Computed values

* LaYO3 (P-6m2, No. 187), -1.6% equibiaxial strain in (0001): LDA mean atomic volume 19.3 Å3/atom
* KAu5 (P6/mmm), element: Au: PBEsol, harmonic one-dimensional root mean square displacement of gold atoms at 298 K (PBEsol) 0.093 Å
* Lu3Ni6Si2 (Im-3m, No. 229): r2SCAN Lu-site V_zz 11.4 ×10²¹ V/m², EFG asymmetry (Lu) 0.00, magnitude of the Lu quadrupole coupling constant 963 MHz, maximum lutetium nuclear quadrupole resonance (NQR) frequency 206 MHz, Ni-site V_zz 2.09 ×10²¹ V/m², EFG asymmetry (Ni) 0.47
* AgSCl5 (Imma): r2SCAN+rVV10 electron band mass 0.49 m0
* YbGeI4 (C2/m): r2SCAN+rVV10 electron effective mass along b 0.23 m0, effective electron mass at 6° to the a direction 0.71 m0, electron effective mass at 6° from the normal to the ab plane 2.5 m0
* Sc2Rh5InB2 (P4/mbm, No. 127): r2SCAN absorption cross section per unit volume of a small sphere in water from 400 to 700 nm 14 μm²/μm³, absorption cross section per unit volume of a small sphere in water from 700 to 1350 nm 4.9 μm²/μm³
* KCr3S3 (P63/m): r2SCAN shifted to the HSE06 gap theoretical energy difference ΔE (absorption onset minus band gap) 0.01 eV, direct optical absorption onset E_onset at 10 μm⁻¹ 2.13 eV, ideal PCE at 0.5 μm absorber thickness (direct transitions only) 25.3 %
* C13H12Cl2N4OPb (P-1): r2SCAN+rVV10 E_hull 222 meV atom⁻¹, energy of cohesion 4.90 eV/atom, mass density 2.41 g/cm³, formation enthalpy with spin-orbit coupling -0.165 eV/atom
* MgBe2Br6 (C2/c, No. 15): r2SCAN+rVV10 hole effective mass at 2° from the a* axis 1.8 m0, effective mass of holes in the b direction 3.9 m0, hole effective mass m_h* at 2° from [001] 5.6 m0
* MgCdZn2Se4 (I-42m, No. 121): PET-OMAD-S (machine-learned potential) compression modulus 55 GPa
* KEu(NH2)3 (P21/c): r2SCAN magnetization 0.61 T, spin polarization of the density of states at the Fermi level 82 %
* SrMg3SiN4 (I4_1/a, No. 88): PBE0 E_form -1.05 eV/atom
* Y4MgRu3 (P4/mmm, No. 123), 99Ru Mössbauer parameters: r2SCAN site-averaged isomer shift δ_IS (rel. to Ru metal) -0.14 mm/s
* LaRhIrGa2 (P4/nmm, No. 129): r2SCAN 5d-projected electron count per Ir site in the occupied bands 8.1, centre of gravity of the occupied Ir 5d states with respect to the Fermi energy -2.57 eV, 4s-projected electron count per Ga site in the occupied bands 1.1, centre of gravity of the occupied Ga 4s states with respect to the Fermi energy -6.91 eV, 4p-projected electron count per Ga site in the occupied bands 2.0, centre of gravity of the occupied Ga 4p states with respect to the Fermi energy -3.17 eV
* Ti3Hf (Amm2, No. 38), same cell size and shape as Ti3Nb: r2SCAN DOS near E_F (about ±0.2 eV) 1.095 states/eV per atom, mean carrier speed at the Fermi energy 2.717 10⁵ m/s, ħω_p (directional average) 3.875 eV, mean ρ_0 × λ over crystal directions 10.79 10⁻¹⁶ Ω m²
* BiAsSe3 (P2_1/m, No. 11): r2SCAN+rVV10 VB1–VB2 splitting 0.53 eV